Within r²SCAN, Pt4Ni3Sn (I4/mmm) (remark: doubtful) is found to have a cell volume V of 226.5 Å³ and a number of atoms in the cell of 16.

Within r²SCAN, Cd3MgS2Se2 (R3m) is found to have a volume of the conventional unit cell (hexagonal axes) of 633.8 Å³ and a number of formula units Z of 3.

Within PET-OMat-S (machine-learned potential), In4PAsSb2 (P3m1) is found to have a cell volume V of 258.0 Å³, a number of formula units Z of 1 and a volume per atom of 32.25 Å³.

Within PET-OMat-S (machine-learned potential), Ga2CuPSe2 (I-4m2) is found to have a cell volume V of 264.0 Å³ and a number of atoms in the cell of 12.

Ga2PSb (P3m1) was studied in PBE+D3(BJ), where its unit cell volume (4 atoms) equals 98.11 Å³.

ScPtAl (Pnma) was studied in r²SCAN, where its unit cell volume equals 209.5 Å³ and its number of formula units Z equals 4.

Co2TaSn (Fm-3m) was studied in PBEsol, where its unit cell volume equals 224.8 Å³, its number of formula units Z equals 4 and its volume per atom equals 14.05 Å³.

YPo (Fm-3m) was studied in PBEsol, where its unit cell volume equals 244.4 Å³ and its number of formula units Z equals 4.

Within r²SCAN, Ca2(O2)(OH)2 (C2/m) is found to have a conventional cell volume of 185.3 Å³, a number of formula units Z of 2 and a volume per atom of 11.58 Å³.

double perovskite TaInSr2O6 was studied in r²SCAN, where its cell volume V (20 atoms) equals 268.4 Å³.

Within LDA, SiGe (Ama2) is found to have a cell volume V of 329.8 Å³, a number of formula units Z of 8 and a volume per atom of 20.61 Å³.

K2TaSbO6 (R3) was studied in r²SCAN, where its cell volume V (hexagonal axes) equals 462.0 Å³ and its number of formula units Z equals 3.

Within r²SCAN, ordered Cd0.25Hg0.75S (P-43m) is found to have a cell volume V of 207.9 Å³, a number of atoms in the cell of 8 and a volume per atom of 25.98 Å³.

NbPI (P-6m2) was studied in PBE+D3(BJ), where its cell volume equals 269.5 Å³ and its number of formula units Z equals 4.

Pt2TaB (Pnma) was studied in r²SCAN, where its volume of the unit cell (Z = 4) equals 217.1 Å³.

Within vdW-DF3-opt2, Au2CsF3 (Immm) is found to have a unit-cell volume (12 atoms) of 243.8 Å³.

Within r²SCAN, Th7As4O8 (P2/m) is found to have a conventional cell volume (Z = 1) of 389.1 Å³ and a volume per atom of 20.48 Å³.

Within r²SCAN, OsUSi (Pnma) is found to have a conventional cell volume of 215.8 Å³ and a number of atoms in the cell of 12.

Within r²SCAN, Ir2ZrSc (Fm-3m) is found to have a conventional cell volume of 277.8 Å³ and a number of formula units Z of 4.

Within r²SCAN, ThPaSbTe (P4/nmm) is found to have a cell volume (Z = 2) of 223.8 Å³.

Ga3Ge (Pm-3m) was studied in PET-OMat-S (machine-learned potential), where its volume of the unit cell (Z = 1) equals 76.46 Å³.

Within rigid-ion Morse (force field), ideal beta-cristobalite GeO2 is found to have a volume of the conventional unit cell of 499.2 Å³, a number of atoms in the cell of 24 and a volume per atom of 20.80 Å³.

Sn2CdCaO6 (Imm2) was studied in SevenNet-0+D3(BJ) (machine-learned potential), where its cell volume V (Z = 2) equals 253.2 Å³ and its volume per atom equals 12.66 Å³.

Within PET-OMat-S (machine-learned potential), MoLiNa2O3F3 (R3) is found to have a unit cell volume (hexagonal axes, Z = 3) of 386.1 Å³.

Within r²SCAN, Zr7H8 (R-3m) is found to have a unit cell volume (hexagonal axes, Z = 3) of 549.9 Å³.

Cu6SiO8 (F-43m) was studied in MACE-MPA-0 (machine-learned potential), where its cell volume equals 914.9 Å³ and its number of atoms in the cell equals 60.

perovskite TiYO3 was studied in r2SCAN+U+rVV10, where its unit cell volume equals 230.4 Å³, its number of formula units Z equals 4 and its volume per atom equals 11.52 Å³.

Within PET-MAD-S 1.6 (machine-learned potential), CdHg2Te3 (F222) is found to have a unit cell volume of 681.7 Å³ and a number of atoms in the cell of 24.

CdCa2I6 (P-31m) was studied in MACE-MPA-0+D3(BJ) (machine-learned potential), where its unit cell volume (9 atoms) equals 347.4 Å³ and its volume per atom equals 38.60 Å³.

Hg4ZnSSeTe3 (Cm) was studied in r²SCAN, where its cell volume equals 610.4 Å³, its number of formula units Z equals 2 and its volume per atom equals 30.52 Å³.

As2O3 (P2_1) was studied in r2SCAN+rVV10, where its unit cell volume (Z = 4) equals 317.6 Å³.

Si5C (I-4m2) was studied in GFN1-xTB (tight binding), where its cell volume (12 atoms) equals 214.3 Å³ and its volume per atom equals 17.86 Å³.